Crystal; Space group; Functional; Remark; Result
double perovskite Ba₂MgMoO₆; -; DFT-HSE06; -; total magnetic moment per formula unit 0.00 Bohr magnetons
AuGa₃O₆; #11; DFT-r2SCAN; -; total magnetic moment 0.00 μB per formula unit
CaTa₃ON₅; #1; DFT-r2SCAN; -; total spin moment 0.00 μB/formula unit
Li3LaSb2; P-3m1; DFT-r2SCAN; -; net magnetic moment 0.00 μB per formula unit
In₈SnSi₇O₂₈; #8; B3LYP; -; total spin moment 0.00 μB per formula unit
MnGaO2(OH)·H2O; Pc; r2SCAN+U+rVV10; -; magnetic moment 0.00 μB/formula unit
FeVO₃; #161; DFT-PBEsol; other calculations of this phase find no net moment; total magnetic moment 3.0 μB per formula unit
Pu2O3; P-3m1; DFT-PBEsol; other calculations of this phase find no net moment; magnetic moment per formula unit 10.0 μB
CrSiTe₃; #148; r2SCAN+rVV10; -; total magnetic moment 3.0 μB per formula unit
Ti₈FeCu₃; #123; DFT-r2SCAN; -; net moment 0.00 μB/formula unit
Hg2CdO2; C2/m; DFT-r2SCAN; -; total magnetic moment 0.00 μB per formula unit
Ca2Ag6Al11; R-3m; DFT-r2SCAN; -; net moment 0.00 μB/formula unit